Simulation summary

We ran HSE06 with spin–orbit coupling on the junction between Al0.25In0.75As and InAs on a (001) InAs substrate and found that its CBO (second layer − the first layer) is -0.315 eV, its VBO (first layer − the second layer) is -0.059 eV, its computed band gap of the first layer is 0.674 eV and its computed band gap of the second layer is 0.300 eV. We ran a dielectric-dependent hybrid with spin–orbit coupling on the junction between β-Ga2O3 and β-Ga0.75Al1.25O3 on a (010) β-Ga0.75Al1.25O3 substrate and found that its CBO (second layer − the first layer) is 1.412 eV, its computed band gap of the first layer is 5.260 eV and its computed band gap of the second layer is 6.737 eV. We ran a dielectric-dependent hybrid with spin–orbit coupling on the junction between Ba0.5Sr0.5Sn0.25Ti0.75O3 and KNbO3 on a (001) Ba0.5Sr0.5Sn0.25Ge0.75O3 substrate (remark: this method failed a lab check: barrier for electrons) and found that its CBO (second layer − the first layer) is -0.739 eV. When the junction between In0.8125Ga0.1875As0.75P0.25 and InP0.4375As0.5625 on a (001) InAs0.25P0.75 substrate is calculated with HSE06 with spin–orbit coupling, the CBO (second layer − the first layer) is 0.0634 eV, the VBO (first layer − the second layer) is 0.0387 eV, the computed band gap of the first layer is 0.653 eV and the computed band gap of the second layer is 0.756 eV. When the junction between AlP0.0625As0.9375 and Ga0.25In0.75P on a (001) Ga0.25In0.75P substrate is calculated with HSE06 with spin–orbit coupling, the CBO (second layer − the first layer) is -0.208 eV, the VBO (first layer − the second layer) is -0.019 eV, the computed band gap of the first layer is 1.795 eV and the computed band gap of the second layer is 1.567 eV. We ran HSE06 with spin–orbit coupling on the junction between CdTe0.9375Se0.0625 and InSb0.875As0.125 on a (110) InSb0.875As0.125 substrate (remark: a layer has next to no gap; this method failed a lab check: barrier for electrons) and found that its CBO (second layer − the first layer) is -0.560 eV. When AlAs0.0625Sb0.9375/InAs on InAs(001) is calculated with HSE06 with spin–orbit coupling, the CBO (second layer − the first layer) is -1.364 eV, the VBO (first layer − the second layer) is 0.199 eV, the computed band gap of the first layer is 1.465 eV and the computed band gap of the second layer is 0.300 eV. When the junction between Cd0.625Zn0.375Se and Hg0.3125Cd0.5625Mg0.125S on a (001) Zn0.625Cd0.375Se substrate is calculated with HSE06 with spin–orbit coupling, the CBO (second layer − the first layer) is -0.360 eV, the VBO (first layer − the second layer) is 0.442 eV, the computed band gap of the first layer is 1.60 eV and the computed band gap of the second layer is 1.68 eV. We ran HSE06 with spin–orbit coupling on the junction between Al0.1875Ga0.8125As0.3125Sb0.6875 and InAs on a (001) InAs substrate and found that its CBO (second layer − the first layer) is -0.754 eV, its VBO (first layer − the second layer) is 0.434 eV, its computed band gap of the first layer is 0.620 eV and its computed band gap of the second layer is 0.300 eV. When MgTe/Cd0.125Mg0.875Te on CdTe(001) is calculated with HSE06 with spin–orbit coupling, the CBO (second layer − the first layer) is -0.198 eV, the VBO (first layer − the second layer) is -0.097 eV, the computed band gap of the first layer is 2.935 eV and the computed band gap of the second layer is 2.640 eV. We ran HSE06 with spin–orbit coupling on the junction between Al0.25Ga0.75As0.625Sb0.375 and In0.1875Ga0.8125As0.5Sb0.5 on a (001) InP substrate and found that its CBO (second layer − the first layer) is -0.193 eV, its VBO (first layer − the second layer) is -0.202 eV, its computed band gap of the first layer is 0.985 eV and its computed band gap of the second layer is 0.589 eV. We ran HSE06 with spin–orbit coupling on the junction between InP and Al0.125In0.875As on a (001) InP substrate and found that its CBO (second layer − the first layer) is -0.296 eV, its VBO (first layer − the second layer) is -0.488 eV, its computed band gap of the first layer is 1.38 eV and its computed band gap of the second layer is 0.600 eV. We ran HSE06 with spin–orbit coupling on the junction between Ga0.625In0.375P and Al0.625Ga0.375As0.5625P0.4375 on a (001) GaAs substrate and found that its CBO (second layer − the first layer) is -0.124 eV, its VBO (first layer − the second layer) is 0.051 eV, its computed band gap of the first layer is 1.951 eV and its computed band gap of the second layer is 1.878 eV. We ran a dielectric-dependent hybrid with spin–orbit coupling on AgTa0.5Nb0.5O3/LaAl0.75Sc0.25O3 on LaGaO3(001) (remark: this method failed a lab check: barrier for electrons) and found that its CBO (second layer − the first layer) is 2.714 eV. When the junction between AlSb and In0.125Ga0.875As0.25Sb0.75 on a (001) InAs substrate is calculated with HSE06 with spin–orbit coupling, the CBO (second layer − the first layer) is -0.731 eV, the VBO (first layer − the second layer) is -0.344 eV, the computed band gap of the first layer is 1.419 eV and the computed band gap of the second layer is 0.344 eV. When the junction between In0.1875Ga0.8125As0.4375Sb0.5625 and InAs on a (110) GaSb substrate is calculated with HSE06 with spin–orbit coupling, the CBO (second layer − the first layer) is -0.356 eV, the VBO (first layer − the second layer) is 0.449 eV, the computed band gap of the first layer is 0.161 eV and the computed band gap of the second layer is 0.253 eV.